Calculated properties

HfCoNiSn (F-43m); r2SCAN meta-GGA; elastic constant (C11) 228 GPa; elastic constant (C12) 126 GPa; elastic constant (C44) 92.6 GPa